non-crystalline Si45C25N30 (at.%, 2.381 g/cc); r2SCAN+rVV10 (remark: a learned potential made the glass); specific heat capacity in the harmonic approximation at 500 K: 1.01 J g⁻¹ K⁻¹; specific heat capacity in the harmonic approximation at 600 K: 1.07 J g⁻¹ K⁻¹
a-Fe68Ga12Zr6B14; r2SCAN (remark: a learned potential made the glass); specific heat capacity in the harmonic approximation at 100 K: 0.233 J g⁻¹ K⁻¹; specific heat capacity in the harmonic approximation at 150 K: 0.318 J g⁻¹ K⁻¹; specific heat capacity in the harmonic approximation at 200 K: 0.366 J g⁻¹ K⁻¹; specific heat capacity in the harmonic approximation at 250 K: 0.395 J g⁻¹ K⁻¹; specific heat capacity in the harmonic approximation at 300 K: 0.414 J g⁻¹ K⁻¹; specific heat capacity in the harmonic approximation at 400 K: 0.435 J g⁻¹ K⁻¹